Simulation summary

When C<sub>8</sub>H<sub>12</sub>I<sub>2</sub>N<sub>4</sub>Se<sub>2</sub> in P-1 is calculated with r2SCAN+rVV10, the ⟨V<sub>Bader</sub>⟩(C) is 10.0 Å^3, the ⟨V<sub>Bader</sub>⟩(H) is 5.8 Å^3, the ⟨V<sub>Bader</sub>⟩(N) is 12.8 Å^3, the ⟨V<sub>Bader</sub>⟩(Se) is 29.7 Å^3 and the ⟨V<sub>Bader</sub>⟩(I) is 52.6 Å^3.